DFT-r2SCAN predicts that In₄P₆N₁₂S in Cm (remark: signs depend on the cell's orientation) has a second-harmonic generation coefficient d33 of 9.67 pm/V, a second-harmonic generation coefficient d31 of 9.62 pm/V, a second-harmonic generation coefficient d11 of 7.48 pm/V, a second-harmonic generation coefficient d13 of 4.79 pm/V, a second-harmonic generation coefficient d32 of 3.88 pm/V and a second-harmonic generation coefficient d12 of -2.70 pm/V.
DFT-PBEsol gives CaNbNO₂ in P4mm a Γ-point frequency of the computational cell's topmost phonon branch of 925.7 cm^-1.